Simulation summary

Q: What does r2SCAN give for a Ba$_4$OZn(110) slab [Cmcm]?
A: The surface energy is 0.31 J/m2.

Task: estimate the r2SCAN + spin-orbit coupling result for electrons in Hf(SeO3)2 [P21/c].
Answer: highest power factor over relaxation time (600 K) 23 ×10¹⁰ W/(m K² s) and highest power factor over relaxation time (900 K) 32 ×10¹⁰ W/(m K² s)

Task: estimate the r2SCAN result for AsClHg$_3$S$_4$ [P6$_3$mc].
Answer: calculated gap slope with log volume 1.54 eV and calculated least direct gap slope with log volume 0.29 eV

Q: What does r2SCAN give for CuPd$_6$Sc$_5$ [Immm]?
A: The resistivity times mean free path along worst axis is 11.8 ×10⁻¹⁶ Ω m².

Q: What does r2SCAN+rVV10 give for Pnma MgB4(100) on R-3m Bi2Te2Se(0001)?
A: The work of separation is 0.40 J/m² and the shortest distance across is 2.73 Å.

Task: estimate the PBEsol+DMFT result for InNi$_2$Zn [I4/mmm].
Answer: largest lasting moment of a d shell in the paramagnet 0.068 μB, largest instantaneous moment of a d shell 0.926 μB and mass enhancement of the quasiparticles 1.308

Q: What does r2SCAN give for Ba$_2$IrRhZn$_6$ [R-3m]?
A: The density is 7.18 g/cm³.

Q: What does HSE06 + spin-orbit coupling give for K4BeAs2 [R-3m]?
A: The undoped Seebeck coefficient with scattering by density of states (900 K) is -818 μV/K.